{"formula": "Ga₃AlP₄", "sg": "P3m1", "case": "neutral Ga-on-P antisite (GaP) (site 3 of 8), 48-atom cell", "xc": "r2SCAN+D3(BJ)", "remark": "doubtful", "total spin moment per cell [μ_B]": 0.108, "highest spin moment of any atom [μ_B]": 0.013}
{"formula": "Y2C", "sg": "P-3m1", "xc": "r2SCAN+rVV10", "number of electrons outside the atoms per formula unit": 0.10}
{"formula": "InNb₃N₄", "sg": "Pm3̄m", "xc": "r2SCAN meta-GGA", "planar-surface αs [%]": 23, "daylight transmittance at a film thickness of 10 nm [%]": 55, "−ε′/ε″ (800 nm)": 2.86, "reflectance (800 nm) [%]": 89}
{"formula": "TaMoCN", "sg": "Imm2", "xc": "r2SCAN meta-GGA", "density of states at the Fermi level with spin-orbit coupling [per eV per atom]": 0.02}
{"formula": "La9AlSn2", "sg": "P4/mmm", "xc": "r2SCAN meta-GGA", "11 component of the elastic stiffness tensor in Voigt notation [GPa]": 65.2, "12 component of the elastic stiffness tensor in Voigt notation [GPa]": 29.3, "13 component of the elastic stiffness tensor in Voigt notation [GPa]": 29.4, "33 component of the elastic stiffness tensor in Voigt notation [GPa]": 64.4, "44 component of the elastic stiffness tensor in Voigt notation [GPa]": 30.1, "66 component of the elastic stiffness tensor in Voigt notation [GPa]": 29.0}
{"formula": "Na₄Al₃Si₃O₁₂Cl", "sg": "P4̄3n", "xc": "r2SCAN meta-GGA", "energy offset between the first and second valence bands [eV]": 0.00}
{"formula": "SrB3O4(OH)3", "sg": "P21/c", "xc": "r2SCAN meta-GGA", "EFG Vzz (Sr) [×10²¹ V/m²]": -5.12, "quadrupole asymmetry parameter for strontium": 0.63, "magnitude of CQ(Sr) [MHz]": 37.7, "highest nuclear quadrupole resonance frequency of strontium [MHz]": 6.08}
{"formula": "dolomite-type MgSn(BO₃)₂", "xc": "HSE06 hybrid DFT", "theoretical E_gap [eV]": 5.84}